We ran DFT-PBEsol on a neutral Pd-on-Hf antisite defect in tetragonal Hf2Pt9Pd in P4/mmm (calculated in a cell of 24 atoms) (remark: doubtful) and found that its density of states within about 0.4 eV of the Fermi energy is 1.004 states/eV per atom.